r2SCAN gives AlSn2Y2 (space group Immm, orthorhombic) a density of states at the Fermi level with spin-orbit coupling of 0.49 per eV per atom.
r2SCAN predicts that Hf2MnRu (space group P4/mmm, tetragonal) has a density of states at the Fermi level with spin-orbit coupling of 0.69 per eV per atom and an E_coh with spin-orbit coupling of 5.78 eV/atom.